Q: What does r2SCAN and r2SCAN+rVV10 give for Zn3TeSe2 in Cc?
A: The highest linear electro-optical (Pockels) coefficient is 3.13 pm/V, the largest product of the cubed refractive index and the Pockels coefficient is 57.3 pm/V and the largest electro-optic n³r normalised to the permittivity along the field is 5.83 pm/V.

Q: What does DFT-r2SCAN give for Na3SbS4 in I-43m?
A: The highest linear electro-optical (Pockels) coefficient is 4.04 pm/V, the largest product of the cubed refractive index and the Pockels coefficient is 36.8 pm/V, the largest electro-optic n³r normalised to the permittivity along the field is 2.52 pm/V and the refraction index is 2.089.